## CaCuP (P6<sub>3</sub>/mmc, hexagonal), start: HSE06
G0W0 from HSE06 results
lowest direct HSE06+G0W0 bandgap: 1.62 eV
minimum direct gap minus fundamental gap (G0W0 on HSE06): 1.14 eV